crystal; symmetry; method; result
thorium osmium hydride (ThOsH6); No. 166; r2SCAN+rVV10; volume of the unit cell (hexagonal axes, 24 atoms) 205.5 Å³
scandium cadmium nitride (Sc3CdN); No. 221; r²SCAN; "volume of the conventional unit cell 88.40 Å³; number of atoms in the cell 5; volume per atom 17.68 Å³"
Mg2LaNbO6; I4/m; PBEsol; "cell volume V 274.2 Å³; number of atoms in the cell 20"
La3Pt2CuIn3; P-62m; HSE06; "cell volume V (Z = 1) 214.5 Å³; volume per atom 23.84 Å³"